First-principles data

PBEsol+DMFT gives Ir12Co2Ni (I4/m) a linear specific heat coefficient γ of 66.50 mJ/(mol K²). r2SCAN meta-GGA predicts that MgNiRhSn (F-43m) has an energy above the hull (EAH) of 52 meV per atom, a crystal binding energy relative to isolated atoms of 4.17 eV/atom, an electronic DOS g(E_F) of 0.66 per eV per atom, an unrenormalised electronic heat capacity coefficient of 6.24 mJ/(mol K²), a D_calc of 8.41 g/cm^3 and a formation energy with SOC of -0.403 eV/atom. r2SCAN meta-GGA gives LaPt2Au3 (P6/mmm) an energy above the hull (EAH) of 72 meV per atom, a crystal binding energy relative to isolated atoms of 4.89 eV/atom, an electronic DOS g(E_F) of 0.22 per eV per atom, an unrenormalised electronic heat capacity coefficient of 3.06 mJ/(mol K²), a D_calc of 15.5 g/cm^3 and a formation energy with SOC of -0.631 eV/atom. PBEsol+DMFT gives AgFeSnSe4 (Imma) ((001)-plane biaxial strain: +2%, cell clamped out of plane) a linear specific heat coefficient γ of 38.276 mJ/(mol K²). As measured, V2O5 (Pmmn) has a heat capacity of 127.7 J/(mol K) (298 K). r²SCAN+rVV10 gives vanadia (V2O5) (C2/m) a heat capacity at constant volume (50 K) of 16.8 J/(mol K), a heat capacity at constant volume (100 K) of 49.0 J/(mol K), a heat capacity at constant volume (200 K) of 97.3 J/(mol K), a heat capacity at constant volume (298 K) of 123.9 J/(mol K), a heat capacity at constant volume (600 K) of 156.1 J/(mol K) and a heat capacity at constant volume (1000 K) of 167.3 J/(mol K). DFT (PBEsol) gives Ni3PdIn4 (Im-3m) a coefficient of linear expansion at 300 K averaged over the three principal axes of 18.29 ×10⁻⁶ K⁻¹, a Grüneisen γ(300 K) of 2.902, a C_p(300 K) of 205.12 J/(mol K) and an entropy at 298.15 K of 327.92 J/(mol K). PBEsol+DMFT predicts that NiCuAs (P4/nmm) (on the lattice of NiZnAs) has a linear specific heat coefficient γ of 5.577 mJ/(mol K²). PBEsol+DMFT gives Fe3GaAl2 (P4/mmm) a linear specific heat coefficient γ of 34.920 mJ/(mol K²).